Simulation summary

cubic BaCd (space group Pm$\bar{3}$m, cubic) was studied in DFT (r2SCAN), where its volume of the unit cell (Z = 1) equals 76.14 Å³ and its volume per atom equals 38.07 Å³.

Cs2KP7 (space group Cm) was studied in r2SCAN+rVV10, where its volume of the unit cell (20 atoms) equals 654.4 Å³.